Calculated properties

* Sr3SiO (Pnma): r2SCAN+rVV10 volume of the unit cell (Z = 4) 506.6 Å³
* CaZnOS (P63mc): BLYP volume of the unit cell 147.8 Å³, number of atoms in the cell 8